Simulation summary

Ir2PuSi2 (P4/nmm)
functional: r2SCAN
remark: not the ground state
volume of the conventional unit cell: 168.4 Å³
number of formula units Z: 2

KRb3C4O4 (Amm2)
functional: HSE06
volume of the conventional unit cell: 443.4 Å³
number of formula units Z: 2

CaPbZr2O6 (Pmm2)
functional: PBE
volume of the conventional unit cell: 147.6 Å³
number of atoms in the cell: 10

NbMo8 (I4/mmm)
functional: PBEsol
volume of the conventional unit cell: 279.8 Å³
number of formula units Z: 2

YCsCl2Br2 (R3m)
functional: PBEsol
volume of the conventional unit cell (hexagonal axes): 596.2 Å³
number of formula units Z: 3

Pd2HfZrSi4 (Pm)
functional: PBEsol
volume of the conventional unit cell (8 atoms): 127.0 Å³

LaBaSi2 (Cmcm)
functional: HSE06
volume of the conventional unit cell (Z = 4): 464.2 Å³
volume per atom: 29.01 Å³

GaMnCr2 (Imm2)
functional: r2SCAN
volume of the conventional unit cell (8 atoms): 112.4 Å³